{"compound": "RbK3O2 (rubidium potassium oxide)", "space_group": "No. 115", "method": "DFT (r2SCAN)", "lattice parameter a [Å]": 4.579, "cell length c [Å]": 6.474, "mass density [g/cm3]": 2.871, "mean NN distance [Å]": 2.795}